DFT results

| compound | space group | system | functional | remark | result |
|---|---|---|---|---|---|
| Co2Ni8Ge | C2/m | - | DFT (r2SCAN) | - | Drude plasma frequency 4.82 eV; r.m.s. Fermi speed 3.19 ×10⁵ m/s; ρλ 9.78 ×10⁻¹⁶ Ω m²; lowest free-carrier plasma energy 4.62 eV; ω$_{p}$,max 5.05 eV; ρλ along the most favorable axis 8.72 ×10⁻¹⁶ Ω m² |
| AgSrGe$_{2}$O$_{6}$ | C2/c, No. 15 | - | DFT (r2SCAN) | - | B$_{0}$ 80 GPa |
| RbBrO$_{4}$ | Pnma, No. 62 | - | DFT (r2SCAN) | - | rms displacement u$_{rms}$ of Rb along [100] at T = 298 K 0.161 Å; Rb rms displacement from equilibrium along b, ⟨u_b²⟩^(1/2), at 298 K 0.200 Å; square root of the c-axis mean-square displacement (MSD) of Rb at 298 K 0.170 Å; rms displacement u$_{rms}$ of Br along [100] at T = 298 K 0.159 Å; Br rms displacement from equilibrium along b, ⟨u_b²⟩^(1/2), at 298 K 0.171 Å; square root of the c-axis mean-square displacement (MSD) of Br at 298 K 0.147 Å |
| AgRb$_{2}$PS$_{4}$ | P$\bar{1}$, No. 2 | at 300 kelvin | r2SCAN+rVV10 | - | median free path ℓ of the phonons that carry heat 13 nm; κ-weighted median phonon speed 1.6 km/s; median phonon lifetime (heat-carrying modes) 7.3 ps |
| C$_{16}$H$_{15}$ | P$\bar{1}$, No. 2 | - | r2SCAN+D3(BJ) | - | lowest optical phonon frequency at Γ (imaginary shown as negative) 50.90 cm⁻¹ |
| Ag5GaTe6 | C2/m | - | r2SCAN+rVV10 | - | unscreened Drude plasma energy 3.71 eV; minimum unscreened plasma energy over polarizations 3.41 eV; first (lowest) plasmon energy 15.00 eV; localized surface plasmon resonance quality factor −ε$_{1}$/ε$_{2}$ at 633 nm 0.38; fraction of incident sunlight absorbed by an opaque specimen 39 %; daylight transmittance of a 10 nm film 48 % |
| V3Cr2B6 | Cmmm | - | r2SCAN, harmonic | - | highest phonon frequency calculated with r2SCAN 934 cm⁻¹; minimum r2SCAN phonon frequency at cell-doubling zone-boundary points (negative if imaginary) 98 cm⁻¹; r2SCAN first phonon gap ω$_{top}$/ω$_{bottom}$ (no gap = 1) 1.3; harmonic vibrational heat capacity per unit volume at 298 K calculated with r2SCAN 3.184 MJ/(m³·K) |
| AlGeP | P3m1, No. 156 | - | DD-r2SCANH | - | calculated max. energy gap near E$_{F}$ 1.361 eV; calculated highest occupied to lowest unoccupied eigenvalue gap 1.361 eV |
| WZnAl2 | I4/mmm | - | PET-OMAD-S (machine-learned potential) | - | polycrystalline shear modulus in the Voigt-Reuss-Hill approximation 90.40 GPa; E$_{VRH}$ 224.8 GPa; C11 236.7 GPa; C12 154.9 GPa; C13 59.40 GPa; C33 293.9 GPa |
| Hf$_{4}$SrS$_{8}$ | R$\bar{3}$m, No. 166 | - | DFT (r2SCAN) | - | C11 132 GPa; C12 29.2 GPa; C13 18.7 GPa; C33 49.6 GPa; C44 19.2 GPa; C14 -7.3 GPa |
| LiO$_{2}$Cl | Cmcm, No. 63 | - | HSE06+D3 | without LO-TO splitting | top zone-centre optical mode 891 cm⁻¹ |
| Y$_{3}$MgC | Pm$\bar{3}$m, No. 221 | - | HISS+SOC | - | lowest optical phonon frequency at Γ (imaginary shown as negative) 118.6 cm⁻¹ |
| As$_{30}$Ge$_{20}$Se$_{50}$ glass | - | holes trapped by the film itself | hybrid DFT (HSE06) | this method missed its lab check; a learned potential made the glass | site-to-site standard deviation of the ε(+2/+1) transition level relative to the valence band maximum 0.17 eV; site-to-site standard deviation of the ε(+1/0) transition level relative to the valence band maximum 0.11 eV; site-to-site standard deviation of the ε(+2/0) transition level relative to the valence band maximum 0.06 eV |
| Sn$_{4}$As$_{3}$ | R$\bar{3}$m, No. 166 | - | r2SCAN+rVV10 | - | spectral extent of optical hyperbolicity 0.00 eV; average imaginary part of the interband relative permittivity (800–2500 nm) 46 |
| AuZr$_{2}$HfN | P4/mmm, No. 123 | - | DFT (r2SCAN) | - | shortest Hf–N distance 2.19 Å; shortest Zr–N distance 2.22 Å; shortest Zr–Au distance 3.12 Å |
| AuAgNa$_{4}$As$_{2}$ | C2/m, No. 12 | - | DFT (r2SCAN) | - | energy above the hull (EAH) 0.0 meV per atom; cohesive energy of the solid 2.58 eV per atom; crystal density 5.03 g cm⁻³; ΔH$_{f}$ (incl. SOC) -0.537 eV per atom |